{"compound": "tetragonal MgCdZn2Te4", "space_group": "I-42m", "method": "AMSET without the carriers' screening of phonons (r²SCAN's bands fitted to HSE06's, with spin-orbit coupling)", "Seebeck coefficient calculated with AMSET at 900 K and an electron concentration of 10¹⁹ cm⁻³ [μV/K]": -211, "inverse electron lifetime due to polar phonons in the impurity-free crystal at 900 K [per ps]": 104.4, "fraction of electron scattering due to polar phonons in the pure crystal at 900 K [%]": 93, "electron conductivity σn at 900 K (10¹⁹ electrons/cm³, AMSET) [S/cm]": 117}